| Compound | Space group | Functional | Unit cell volume [Å³] | Number of atoms in the cell |
|---|---|---|---|---|
| MgPdTe | #216 | r2SCAN | 257.4 | 12 |